{"compound": "Rb4U3PuTe8", "space_group": "R-3m", "method": "r2SCAN+rVV10", "sizes of spin moments (with spin-orbit coupling, U) [μB]": 2.63, "sizes of spin moments (with spin-orbit coupling, Pu) [μB]": 4.94, "net spin moment (with spin-orbit coupling) [μB per formula unit]": 13.54}
{"compound": "Ba2P", "space_group": "Fm-3m", "method": "HISS+SOC", "volume [Å³ per atom]": 37.4}
{"compound": "YCm3(PO4)4", "space_group": "Cm, #8", "method": "DFT (r2SCAN)", "effective density of valence states at 300 K [per cm³]": 7.4e+20, "distance to the next valence band of its spin [eV]": 0.00, "distance to the valence top of the other spin [eV]": 0.22}
{"compound": "LuAgSn", "space_group": "P-62m, #189", "method": "DFT (r2SCAN)", "calculated band gap with spin-orbit coupling [eV]": 0.00}
{"compound": "bixbyite Y2O3", "system": "Zr_Y center", "method": "hybrid DFT (HSE06)", "transition level above valence band (+1/0) [eV]": 5.12, "transition level below conduction band (+1/0) [eV]": 0.54, "transition level above valence band (0/-1) [eV]": 5.32, "transition level below conduction band (0/-1) [eV]": 0.34}
{"compound": "MnSeS", "space_group": "R3m, #160", "system": "for T = 600 K", "method": "r2SCAN+rVV10", "frequency below which heat is carried in 100 nm grains (50%) [cm-1]": 83, "frequency below which heat is carried in 100 nm grains (90%) [cm-1]": 132}
{"compound": "LiBaPb2", "space_group": "P21/m", "method": "DFT (r2SCAN)", "volume [Å³ per atom]": 32.1}
{"compound": "beta-GaS", "space_group": "P63/mmc, #194", "system": "holes", "method": "r2SCAN + spin-orbit coupling", "highest power factor over relaxation time (300 K) [×10¹⁰ W/(m K² s)]": 7.8}
{"compound": "antiperovskite Sc3InN", "space_group": "Pm-3m", "method": "DFT (r2SCAN)", "plasma energy [eV]": 3.0, "root mean square Fermi speed [×10⁶ m/s]": 0.36, "coupling weighted logarithmic mean phonon energy [meV]": 30, "coupling weighted root mean square phonon energy [meV]": 35, "lambda times mean square phonon energy [meV²]": 210, "phonon energy below which half of lambda lies [meV]": 29}
{"compound": "K2PbSnI2Cl4", "space_group": "P21/c", "system": "(101) surface", "method": "r2SCAN+rVV10", "surface energy [J/m²]": 0.23}
{"compound": "Ru4Rh3Ni", "space_group": "P-6m2", "method": "DFT (PBEsol)", "formation energy [eV per atom]": 0.02}
{"compound": "Cs2ZnGe2O6", "space_group": "C2221, #20", "method": "DFT (r2SCAN)", "energy above hull [meV/atom]": 0.0, "cohesive energy [eV/atom]": 4.41, "density [g/cm³]": 4.95}
{"compound": "Ta3AuC2", "space_group": "P63/mmc", "method": "DFT (r2SCAN)", "bulk modulus [GPa]": 253}
{"compound": "Ti2Co3Si", "space_group": "P63/mmc", "method": "DFT (r2SCAN)", "Curie temperature [K]": 1.3, "mean field temperature [K]": 1.6, "Curie Weiss temperature [K]": 1.6}
{"compound": "SnIr2S5", "space_group": "P2/m, #10", "method": "r2SCAN+rVV10", "mean Bader charge (Sn) [e]": 1.33, "mean Bader charge (Ir) [e]": 0.45, "mean Bader charge (S) [e]": -0.45}
{"compound": "Mg5ScS6", "space_group": "C2/m, #12", "method": "DFT (r2SCAN)", "electrons per atom (filled shells, Sc 3d)": 1.9, "electrons per atom (filled shells, S 3p)": 5.4, "band centre from the Fermi level (filled shells, S 3p) [eV]": -5.59}
{"compound": "ordered Cd0.4Zn0.6S0.4Se0.6", "space_group": "Imm2, #44", "system": "[010] axis strained uniaxially by -1.5%", "method": "DFT (PBEsol)", "lowest optical phonon at the zone centre (negative if imaginary) [cm⁻¹]": 33.12}
{"compound": "Ni4Cu3Ge", "space_group": "Pmma, #51", "method": "DFT (r2SCAN)", "plasma frequency [eV]": 4.26, "rms Fermi velocity [×10⁵ m/s]": 4.05, "resistivity times mean free path [×10⁻¹⁶ Ω m²]": 11.4, "lowest plasma frequency [eV]": 4.01, "highest plasma frequency [eV]": 4.49, "resistivity times mean free path along best axis [×10⁻¹⁶ Ω m²]": 10.1}
{"compound": "Zr4AlSn", "space_group": "I422, #97", "method": "DFT (r2SCAN)", "permittivity at 633 nm (ε1)": 3.8, "permittivity at 633 nm (ε2)": 18}
{"compound": "Mg2Ag2Au3", "space_group": "C2/m, #12", "method": "DFT (r2SCAN)", "colour CIELAB (L*)": 89, "colour CIELAB (a*)": 3, "colour CIELAB (b*)": 7, "colour CIELAB (C*)": 8}
{"compound": "TiIrCuGa", "space_group": "F-43m, #216", "method": "DFT (r2SCAN)", "mean Bader basin volume (Ti) [Å³]": 9.3, "mean Bader basin volume (Ir) [Å³]": 21.6, "mean Bader basin volume (Cu) [Å³]": 12.6, "mean Bader basin volume (Ga) [Å³]": 12.3}
{"compound": "Nb2NiSeS4", "space_group": "Cmcm, #63", "method": "r2SCAN+rVV10", "plasma frequency [eV]": 1.08, "rms Fermi velocity [×10⁵ m/s]": 2.04, "resistivity times mean free path [×10⁻¹⁶ Ω m²]": 94.9, "lowest plasma frequency [eV]": 0.27, "highest plasma frequency [eV]": 1.65, "resistivity times mean free path along best axis [×10⁻¹⁶ Ω m²]": 42.6}
{"compound": "Pna21 LiB3O5(100) on R-3c Ba3W2O9(01-12)", "method": "r2SCAN+rVV10", "work of separation [J/m²]": 0.64, "shortest distance across [Å]": 1.52, "interface dipole [eV]": 1.25}
{"compound": "Mg30FeSnO32", "space_group": "P4/mmm, #123", "method": "r2SCAN+U", "electrons per atom (filled shells, Fe 3d)": 6.2, "band centre from the valence band top (filled shells, Fe 3d) [eV]": -4.36, "electrons per atom (filled shells, Sn 5s)": 1.7, "band centre from the valence band top (filled shells, Sn 5s) [eV]": -4.84, "electrons per atom (filled shells, Sn 5p)": 1.1, "band centre from the valence band top (filled shells, Sn 5p) [eV]": -6.83}